DFT results

When PdVS2 (Ibam) is calculated with r²SCAN+rVV10, the net magnetic moment is 0.00 μB per formula unit.
We ran r²SCAN+rVV10 on SO3 (P21/c, no. 14) and found that its magnetic moment is 0.00 μB per formula unit.
We ran r²SCAN+D3 on B2 ScIr and found that its magnetic moment is 0.00 μB per formula unit.
We ran r²SCAN+U on Sr2AgCu2V3O12 (Fddd, no. 70) (remark: the magnetic order is undecided) and found that its magnetic moment per formula unit is 0.00 μB.